| formula | space group | case | method | surface energy [J/m²] |
|---|---|---|---|---|
| HfZrGe2(010) surface | Pmc2_1, #26 | slab thickness = 10.7 Å | PET-OMAD-S (machine-learned potential) | 2.1 |
| Fe3Al4N5(010) surface | C222, #21 | - | DFT (r2SCAN) | 2.0 |
| Mn2AlB2 MAB phase | Cmmm | (010) surface | DFT-PBEsol | 2.7 |
| Sc2CoIn(110) surface | P4/mmm, #123 | slab thickness = 6.7 Å | DFT (r2SCAN) | 1.4 |